DFT results

[PBEsol+DMFT] Ni7Pt (P-6m2, no. 187), +1.5% uniaxial deformation along [11-20]: γ = 138.08 mJ/(mol K²)
[r²SCAN] MnLaB4 (Pbam, no. 55): energy above the convex hull = 97 meV/atom, cohesive energy (E_coh) = 5.77 eV atom⁻¹, D(EF) = 0.24 per eV per atom, band-structure Sommerfeld coefficient γ_band = 3.48 mJ/(mol K²), crystal density = 5.96 g/cc
[PBEsol+DMFT] Zn4Nb (R-3m, no. 166): γ = 6.100 mJ/(mol K²)
[r²SCAN] Pd4Mg2La3 (C2/m, no. 12): energy above the convex hull = 35 meV/atom, cohesive energy (E_coh) = 4.23 eV atom⁻¹, D(EF) = 0.63 per eV per atom, band-structure Sommerfeld coefficient γ_band = 13.41 mJ/(mol K²), crystal density = 6.96 g/cc
[r²SCAN] AlAuNiZr (P-6m2, no. 187): energy above the convex hull = 43 meV/atom, cohesive energy (E_coh) = 4.97 eV atom⁻¹, D(EF) = 0.52 per eV per atom, band-structure Sommerfeld coefficient γ_band = 4.88 mJ/(mol K²), crystal density = 9.44 g/cc, E_form (SOC) = -0.655 eV atom⁻¹
[r²SCAN] SnZn2Li4Ge (P-4m2, no. 115): energy above the convex hull = 27 meV/atom, cohesive energy (E_coh) = 2.40 eV atom⁻¹, D(EF) = 0.015 per eV per atom, band-structure Sommerfeld coefficient γ_band = 0.24 mJ/(mol K²), crystal density = 4.67 g/cc, E_form (SOC) = -0.350 eV atom⁻¹
[r²SCAN] Pd2RhTi (P4/mmm, no. 123): energy above the convex hull = 36 meV/atom, cohesive energy (E_coh) = 5.21 eV atom⁻¹, D(EF) = 0.84 per eV per atom, band-structure Sommerfeld coefficient γ_band = 7.92 mJ/(mol K²), crystal density = 10.44 g/cc
[r2SCAN, harmonic] beta-Al2TiO5 (Cmcm): upper bound over lower bound of the lowest forbidden phonon frequency range (DFT-r2SCAN, 1 if there is none) = 1, ZPVE (r²SCAN) = 85.0 meV/atom, phonon entropy at 298 K calculated with r2SCAN = 104.0 J/(mol K); vs experimental value: standard entropy 109.62 J/(mol K) (298 K)
[r2SCAN+rVV10] a-Se37S24Ge20As19 (remark: a learned potential made the glass): vibrational entropy at 300 K = 4.44 k_B per atom, E_ZPE = 32.8 meV/atom
[PBEsol+DMFT] Pt3Ti2 (Immm, no. 71): γ = 12.385 mJ/(mol K²)
[r2SCAN+rVV10] a-(SiO2)0.431(PbO)0.569 (remark: a learned potential made the glass): vibrational entropy at 300 K = 2.98 k_B per atom, E_ZPE = 72.4 meV/atom
[r²SCAN] Ni5ScGe2 (Immm, no. 71): energy above the convex hull = 81 meV/atom, cohesive energy (E_coh) = 4.76 eV atom⁻¹, D(EF) = 0.60 per eV per atom, band-structure Sommerfeld coefficient γ_band = 11.28 mJ/(mol K²), crystal density = 7.66 g/cc
[r²SCAN] Pt2La2Ge (Immm, no. 71): energy above the convex hull = 101 meV/atom, cohesive energy (E_coh) = 5.75 eV atom⁻¹, D(EF) = 0.29 per eV per atom, band-structure Sommerfeld coefficient γ_band = 3.45 mJ/(mol K²), crystal density = 10.82 g/cc, E_form (SOC) = -1.108 eV atom⁻¹
[PET-OMAD-S (machine-learned potential)] SnPdAg2 (P4/mmm, no. 123): directionally averaged linear coefficient of thermal expansion (CTE) at 300 K = 19.77 ppm/°C, heat-capacity-weighted average of the mode Grüneisen parameters at 300 K = 2.868, Cp (300 K) = 102.52 J/(mol K), entropy S at T = 298.15 K = 180.52 J/(mol K)
[PBEsol+DMFT] NiFe2W (P4/mmm, no. 123), under 2.5 GPa pressure: γ = 21.092 mJ/(mol K²)
[r²SCAN] Rh (P63/mmc, no. 194): entropy S at T = 298.15 K = 32.39 J/(mol K); vs experimental value: Rh (Fm-3m): standard entropy 32 J/(mol K) (298 K)